According to r2SCAN meta-GGA, orthorhombic Y₃Co₂Ge₃ (space group Cmcm, no. 63) has a total magnetization of 0.00 μB per formula unit.

According to r2SCAN meta-GGA, tetragonal NiCu₂N (space group P4/mmm, no. 123) has a total magnetization of 0.8 μB per formula unit.

According to r2SCAN meta-GGA, tetragonal MnAl (space group I4₁/amd, no. 141) has a total magnetization of 3.01 μB per formula unit.

At the r2SCAN+rVV10 level, orthorhombic MnPt₂AsF₃ (space group Imma, no. 74) shows a total magnetization of 0.00 μB per formula unit.